Simulation summary

crystal  symmetry  method  energy above hull [meV/atom]  cohesive energy [eV/atom]  states at Fermi level [per eV per atom]  unenhanced Sommerfeld coefficient [mJ/(mol K²)]  density [g/cm³]
CoRhGe2  Pmc21  DFT (r2SCAN)  25  4.79  0.24  2.28  9.08